According to DFT (PBEsol), CaY2SnO (space group P4/mmm) has a conventional cell volume (Z = 1) of 105.1 Å³. At the DFT (r2SCAN) level, PtAsS (space group P213) shows a conventional cell volume of 214.6 Å³, a number of formula units Z of 4 and a volume per atom of 17.88 Å³. According to DFT (PBEsol), LuAlC (space group Cmcm) has a conventional cell volume of 179.8 Å³ and a number of atoms in the cell of 12. According to DFT (r2SCAN), NaCl-type gadolinium monotelluride has a conventional cell volume of 241.3 Å³ and a number of formula units Z of 4. At the DFT (r2SCAN) level, Li6CuCl8 (space group I4/mmm) shows a conventional cell volume of 532.2 Å³, a number of formula units Z of 2 and a volume per atom of 17.74 Å³. According to r2SCANh, Cs9In5Si7O26 (space group R3) has a conventional cell volume (hexagonal axes, 141 atoms) of 2435 Å³ and a volume per atom of 17.27 Å³. According to r2SCAN+rVV10, AcAgCl4 (space group C2/m) has a conventional cell volume (Z = 2) of 326.9 Å³. At the PET-OMAD-S (machine-learned potential) level, Cd2SSe (space group Pmn2_1) shows a conventional cell volume of 210.9 Å³, a number of atoms in the cell of 8 and a volume per atom of 26.37 Å³. According to DFT (r2SCAN), Al4GaN3As2 (space group P1) has a conventional cell volume (Z = 1) of 145.4 Å³. At the DFT (r2SCAN) level, MoMn2C2 (space group Cmcm) shows a conventional cell volume (20 atoms) of 214.6 Å³. According to GFN1-xTB (tight binding), Al3InP2As2 (space group P1) has a conventional cell volume of 360.2 Å³, a number of atoms in the cell of 16 and a volume per atom of 22.52 Å³. According to PET-OMAD-S+D3(BJ) (machine-learned potential), CuInSe2 (space group P-4m2) has a conventional cell volume of 93.20 Å³, a number of formula units Z of 1 and a volume per atom of 23.30 Å³. According to DFT (PBE), W3Mo5N8 (space group Cm) has a conventional cell volume of 326.3 Å³ and a number of formula units Z of 2. According to r2SCAN+SOC, TiPt2Ga (space group P6_3/mmc) has a conventional cell volume of 127.6 Å³, a number of atoms in the cell of 8 and a volume per atom of 15.95 Å³. At the DFT (r2SCAN) level, TlBa2NbO6 (space group C2/m) shows a conventional cell volume of 299.2 Å³ and a number of atoms in the cell of 20. At the r2SCAN+U level, Sr3MnO5 (space group Immm) shows a conventional cell volume of 251.1 Å³, a number of atoms in the cell of 18 and a volume per atom of 13.95 Å³. According to DFT (PBEsol), IrPdGe2 (space group Pmn2_1) has a conventional cell volume (Z = 2) of 124.3 Å³ and a volume per atom of 15.54 Å³. At the PET-OMat-S (machine-learned potential) level, TiSnS2Se2 (space group Cm) shows a conventional cell volume of 578.6 Å³, a number of atoms in the cell of 24 and a volume per atom of 24.11 Å³. According to DFT (PBEsol), InGaP2 (space group P3m1) has a conventional cell volume (4 atoms) of 90.58 Å³. At the PET-MAD-S 1.6 (machine-learned potential) level, MoWAl2N4 (space group P3m1) shows a conventional cell volume of 176.8 Å³ and a number of formula units Z of 2. At the BEEF-vdW level, Mg2ScPd3 (space group P4/mmm) shows a conventional cell volume of 103.5 Å³ and a number of atoms in the cell of 6. According to DFT (PBEsol), PbPtSeTe (space group R3m) has a conventional cell volume (hexagonal axes) of 299.3 Å³, a number of atoms in the cell of 12 and a volume per atom of 24.94 Å³. According to hybrid DFT (HSE06), LiMo2O4 (space group Imm2) has a conventional cell volume of 290.6 Å³ and a number of formula units Z of 4. According to DFT-LDA, CuZn2BS4 (space group I-4) has a conventional cell volume (16 atoms) of 255.6 Å³. According to DFT (PBEsol), t-hafnium oxide has a conventional cell volume (Z = 2) of 65.73 Å³. At the DFT (r2SCAN) level, Cu3ScS4 (space group I-42m) shows a conventional cell volume (16 atoms) of 307.5 Å³ and a volume per atom of 19.22 Å³. According to DFT-LDA, CaY2SnO6 (space group R3) has a conventional cell volume (hexagonal axes) of 404.3 Å³, a number of atoms in the cell of 30 and a volume per atom of 13.48 Å³. According to DFT (r2SCAN), In5GaAlP7 (space group R3m) has a conventional cell volume (hexagonal axes, Z = 3) of 1014 Å³ and a volume per atom of 24.15 Å³. According to DFT (r2SCAN), La2Pd4As3Te (space group P-4m2) has a conventional cell volume (Z = 1) of 207.6 Å³. According to r2SCAN-L, HfMoC (space group Fmmm) has a conventional cell volume of 314.9 Å³ and a number of formula units Z of 8. At the Stillinger-Weber (force field) level, Cd5STe4 (space group Cm) shows a conventional cell volume of 640.0 Å³, a number of formula units Z of 2 and a volume per atom of 32.00 Å³. At the hybrid DFT (HSE06) level, ZnSiP2 (space group Pna21) shows a conventional cell volume of 306.0 Å³, a number of formula units Z of 4 and a volume per atom of 19.13 Å³.